Calculated properties

GGA-PBEsol gives Cu4Bi4Hf2O8SeS3 (space group No. 38) a unit cell volume (Z = 2) of 633.3 Å³.

SevenNet-0 (machine-learned potential) gives Y6N5F (space group No. 12) a volume of the unit cell of 356.0 Å³ and a number of formula units Z of 2.

r²SCAN+D3(BJ) gives C18H10I2N2O4 (space group P21/c) (remark: doubtful: it relaxed to a cell whose proportions differ from the given one's by over 8%) a unit-cell volume (72 atoms) of 793.7 Å³.

r²SCAN+rVV10 gives CsKSn2O3 (space group No. 166) a volume of the conventional unit cell (hexagonal axes, 21 atoms) of 494.8 Å³ and a volume per atom of 23.56 Å³.

HSE06+D3 gives HfSn2Se6 (space group No. 162) a conventional cell volume (9 atoms) of 241.2 Å³.

r²SCAN gives SrPbScBiO6 (space group No. 146) a cell volume (hexagonal axes, 30 atoms) of 423.2 Å³ and a volume per atom of 14.11 Å³.

r²SCAN gives Y3BiO7 (space group Cmcm) a unit cell volume of 608.1 Å³ and a number of formula units Z of 4.

r²SCANh gives Zn2GeSiAs4 (space group No. 82) a volume of the conventional unit cell (16 atoms) of 350.2 Å³.